| Compound | Functional | Remark | Dens. [g cm⁻³] | Elastic modulus [GPa] | Average number of nearest neighbors per cation | Average bond length [Å] | Formation energy [eV atom⁻¹] |
|---|---|---|---|---|---|---|---|
| Si0.71B0.2Al0.09O1.349N0.337 glass | r2SCAN+rVV10 | a learned potential made the glass | 2.340 | 86.150 | 3.783 | 1.624 | -2.447 |
| Al0.51Y0.49O0.704N0.531 glass | r2SCAN+rVV10 | a learned potential made the glass | 4.272 | 132.523 | 4.973 | 2.125 | -2.626 |